Calculated properties

| Formula | Symmetry | Method | Unit cell volume (32 atoms) [Å³] |
|---|---|---|---|
| Pt₆AuSb | Fm3̄m, no. 225 | LDA | 501.6 |